First-principles data

dhcp copper by EAM (force field) → unit cell volume (4 atoms) 47.18 Å³
boron subphosphide (space group R-3m, rhombohedral) by r²SCAN+D4 → unit cell volume (hexagonal axes, 42 atoms) 363.2 Å³
iron dinitride (space group Pnnm, orthorhombic) by GGA-PBEsol → unit cell volume (Z = 2) 44.12 Å³, volume per atom 7.353 Å³
alpha-Zn3BPO7 by SevenNet-l3i5 (machine-learned potential) → unit cell volume (48 atoms) 553.1 Å³
Mg2Zn2S3Se (space group P3m1, trigonal) by SCAN → unit cell volume 174.3 Å³, number of formula units Z 1
TiWNS (space group P-6m2, hexagonal) by GGA-PBEsol → unit cell volume 97.77 Å³, number of formula units Z 2
Y3AlO6 (space group Cmc2_1, orthorhombic) by r2SCAN meta-GGA → unit cell volume 521.6 Å³, number of formula units Z 4
Sr2AgF8 (space group Immm) by r2SCAN meta-GGA → unit cell volume (Z = 2) 290.0 Å³
PbSiAs2 (space group I-42d, tetragonal) by AM05 → unit cell volume 389.3 Å³, number of formula units Z 4
Ti5NbNi4 (space group P4/m, tetragonal) by r2SCAN meta-GGA → unit cell volume (10 atoms) 140.7 Å³
La3CuSiS7 (space group P6_3, hexagonal) by r2SCAN meta-GGA → unit cell volume 543.6 Å³, number of formula units Z 2
tetragonal strontium hafnate by DFT-LDA → unit cell volume (Z = 4) 262.9 Å³
CuIn15Sb8P8 (space group C2, monoclinic) by r²SCAN+rVV10 → unit cell volume (Z = 2) 1855 Å³
Ga7As6Sb (space group R3m, rhombohedral) by SevenNet-0 (machine-learned potential) → unit cell volume (hexagonal axes, 42 atoms) 1032 Å³
Heusler TiNi2Al by DFT-LDA → unit cell volume (Z = 4) 192.5 Å³, volume per atom 12.03 Å³
NbWSe4 (space group C2/m, monoclinic) by r²SCAN+D3(BJ) → unit cell volume 509.8 Å³, number of atoms in the cell 24, volume per atom 21.24 Å³